Formula & Symmetry & Theory & Volume-normalized absorption cross section of a small nanosphere in water (400–700 nm) [μm²/μm³] & Volume-normalized absorption cross section of a small nanosphere in water (700–1350 nm) [μm²/μm³] \\
\hline
monoclinic Y$_6$CSe$_3$S$_2$ & C2/m & DFT (r2SCAN) & 26 & 13 \\